amorphous Ge21Ga7S42.5Te29.5 by HSE (remark: a learned potential made the glass) => calculated Eg excluding tail states 1.885 eV